ZrMoSi₄ [Cmme, orthorhombic] / DFT-PBEsol / cell volume (24 atoms): 353.9 Å³ / volume per atom: 14.75 Å³
NaCl-type ScSe / PET-OMat-S (machine-learned potential) / cell volume V: 164.7 Å³ / number of atoms in the cell: 8 / volume per atom: 20.59 Å³
RbAuSnSe₃ [P4cc, tetragonal] / r2SCAN+rVV10 / unit cell volume: 1441 Å³ / number of atoms in the cell: 48
RhGaS [Pmn2₁, orthorhombic] / PET-OMat-S (machine-learned potential) / volume of the conventional unit cell (6 atoms): 99.41 Å³ / volume per atom: 16.57 Å³
PdPtSi [F4̄3m, cubic] / PET-OMAD-S (machine-learned potential) / unit cell volume: 181.1 Å³ / number of formula units Z: 4
Pb2ZrTiO6 [Imm2] / DFT-PBE / cell volume: 278.2 Å³ / number of atoms in the cell: 20 / volume per atom: 13.91 Å³
kamiokite (Fe₂Mo₃O₈) / HSEsol / volume of the unit cell: 282.1 Å³ / number of atoms in the cell: 26
Zr3C2Te [R3m] / DFT-r2SCAN / unit cell volume (hexagonal axes): 295.0 Å³ / number of formula units Z: 3 / volume per atom: 16.39 Å³
ScNb₂B₆ [P6/mmm, hexagonal] / DFT-r2SCAN / unit-cell volume: 84.24 Å³ / number of atoms in the cell: 9
ordered Ge₀.₅Sn₀.₅O₂ [Cmmm, orthorhombic] / DFT-PBE / unit cell volume: 133.9 Å³ / number of atoms in the cell: 12
IrNi₃Sn₄ [R3m, rhombohedral] / DFT-PBE / cell volume (hexagonal axes, Z = 3): 419.5 Å³
YFe₂Al₂ [I4/mmm, tetragonal] / DFT-r2SCAN / unit cell volume (10 atoms): 170.4 Å³ / volume per atom: 17.04 Å³
BaLuFe4O7 [P21] / r2SCAN+U / volume of the conventional unit cell (26 atoms): 355.2 Å³
Sc3In2N5 [I4/mmm] / DFT-PBE / cell volume V: 243.6 Å³ / number of formula units Z: 2 / volume per atom: 12.18 Å³
ordered Sr₀.₅Ca₀.₅Pt₃Ga₂ [P6/mmm, hexagonal] / MS-PBEl / unit cell volume: 215.2 Å³ / number of atoms in the cell: 12
AgNbS₂ [P6₃/mmc, hexagonal] / r2SCAN+rVV10 / volume of the conventional unit cell (Z = 2): 150.8 Å³
MgZnO2 [Cm] / DFT-PBEsol / unit-cell volume: 94.86 Å³ / number of formula units Z: 2 / volume per atom: 11.86 Å³
Ca₂Pd₄SiGeAs₂ [Amm2, orthorhombic] / BEEF-vdW / unit cell volume: 385.1 Å³ / number of formula units Z: 2 / volume per atom: 19.25 Å³
HfZrTiO₆ [Imm2, orthorhombic] / DFT-r2SCAN / conventional cell volume (Z = 2): 185.5 Å³
Sc₃AuIn₂ [P4/mmm, tetragonal] / DFT-PBEsol / cell volume: 124.8 Å³ / number of formula units Z: 1
V₂MoP [P4₂/mmc, tetragonal] / DFT-r2SCAN / conventional cell volume (Z = 2): 103.3 Å³ / volume per atom: 12.91 Å³
KSbO(OH)₄ [P1̄, triclinic] / DFT-r2SCAN / conventional cell volume: 234.1 Å³ / number of atoms in the cell: 22
Ag3CrCl7 [Cm] / r2SCAN+U+rVV10 / unit cell volume: 526.0 Å³ / number of formula units Z: 2
Ga2NP [Pmn21] / r2SCAN+D4 / unit cell volume: 121.6 Å³ / number of formula units Z: 2